Compound  Space group  Theory  Remark  Curie Weiss temperature [K]
CaMn2(P2O7)2  P1  r2SCAN+U  -  13
Mo2(PO4)3  P-1  r2SCAN+U  -  11
V2(PO4)(P2O7)  P-1  r2SCAN+U  -  36
Li4FeN2  P-1  r2SCAN  -  -1190
K2Fe3(P2O7)2·2H2O  P21/c  r2SCAN+U  -  -1.0
CaMnOS  P63mc  r2SCAN  -  -837
YCrTeO6  P-31c  r2SCAN+U  -  -31
Ba2MnTaO6  I4/mmm  r2SCAN+U  Some of its fitted couplings may be false, so none of these values can be relied on  -47